{"formula": "SiO2 (10-10) [P3221]/NaN3 (01-12) [R-3m]", "xc": "r2SCAN+rVV10", "minimum distance across the interface d_min [Å]": 1.75}
{"formula": "C3H12CuN2O9S", "sg": "P-1", "xc": "r2SCAN+rVV10", "formation energy relative to the convex hull [meV/atom]": 94, "E_coh per atom [eV per atom]": 4.22, "theoretical density [g cm⁻³]": 2.08}
{"formula": "MgPd5Au6", "sg": "Cmmm", "xc": "DFT-r2SCAN", "real part of the dielectric constant at a wavelength of 633 nm": -7.1, "optical dielectric constant (imaginary part, 633 nm)": 15}
{"formula": "SrGeZnSb2", "sg": "Cmc21", "xc": "TPSS", "remark": "doubtful: it includes the strain energy of another functional's geometry", "formation energy per atom [eV per atom]": -0.4}
{"formula": "Cl2NbSe2", "sg": "P-1", "case": "Nb vacancy", "xc": "r2SCAN+rVV10 with HSE06 band edges", "remark": "further charges may be stable", "transition level ε(-1/-2) measured from the VBM [eV]": 1.59, "transition level ε(-1/-2) measured down from the CBM [eV]": 0.28}
{"formula": "As4BeSi2Zn", "sg": "I-4", "xc": "DFT-r2SCAN", "remark": "without LO-TO splitting", "highest optical phonon frequency at Γ [cm⁻¹]": 509}
{"formula": "Co14FeGe", "sg": "P4/mmm", "xc": "DFT-r2SCAN", "spontaneous magnetization [T]": 1.83, "spin polarization ratio at the Fermi level [%]": -60}
{"formula": "O4SiZn2", "sg": "I-42d", "case": "N incorporated on the O sublattice, at the chemical potential limit most favorable to the defect", "xc": "r2SCAN with HSE06 band edges", "formation energy E_f of the defect with charge 0 for a Fermi level at the top of the valence band [eV]": 2.17, "formation energy E_f of the defect with charge -1 for a Fermi level at the top of the valence band [eV]": 5.23}
{"formula": "Br6CoHg2", "sg": "C2/c", "xc": "r2SCAN+U+rVV10", "total magnetic moment per atom [μB per atom]": 0.0}
{"formula": "CsErO7P2", "sg": "P21/c", "case": "at T = 300 K", "xc": "DFT-r2SCAN", "frequency at which the normalised accumulated lattice thermal conductivity reaches 50% [cm⁻¹]": 34}
{"formula": "monoclinic HO2Yb", "xc": "DFT-r2SCAN", "K/G": 1.89, "longitudinal speed of sound [km s⁻¹]": 5.05, "sound velocity vT (shear mode) [km s⁻¹]": 2.82, "average sound velocity [km s⁻¹]": 3.14, "Debye characteristic temperature [K]": 427, "minimum lattice thermal conductivity κ_min [W m-1 K-1]": 1.2}
{"formula": "C5FeO5", "sg": "C2/c", "case": "3 GPa", "xc": "r2SCAN+D3(BJ)", "remark": "doubtful", "directional harmonic mean hole mass ⟨1/mh*⟩⁻¹ [m_e]": 5.314}
{"formula": "Cu3NaS2", "sg": "P-3m1", "xc": "DFT (LDA)", "remark": "doubtful: it relaxed to a cell whose proportions differ from the given one's by over 8%", "calculated VBM–CBM gap [eV]": 0.5}
{"formula": "InP", "case": "He hopping between interstitial positions, charge state 0", "xc": "DFT-r2SCAN", "migration barrier for 3D percolation [eV]": 0.55}
{"formula": "ordered Ba0.5Sr0.5MgIn", "sg": "P-3m1", "xc": "DFT-r2SCAN", "Sr quadrupolar coupling magnitude [MHz]": 13.9, "position of the highest-frequency peak in the strontium NQR spectrum [MHz]": 2.32, "electric field gradient Vzz at Mg [×10²¹ V/m²]": 1.54, "EFG asymmetry (Mg)": 0.00, "Mg quadrupolar coupling magnitude [MHz]": 7.42, "position of the highest-frequency peak in the magnesium NQR spectrum [MHz]": 2.22}
{"formula": "ordered Hg0.375Zn0.625Te", "sg": "Cm", "case": "Al incorporated on the Zn sublattice (site 3 of 4), 1 out of 10", "xc": "WC", "calculated largest spacing between adjacent energy levels near the Fermi level [eV]": 0.398, "calculated E_LUMO − E_HOMO [eV]": 0.000}